Calculated properties

Crystal & Space group & Theory & Cell volume V (8 atoms) [Å³] \\
\hline
CSTiW & P$\bar{6}$m2, no. 187 & PET-OMat-S (machine-learned potential) & 101.4 \\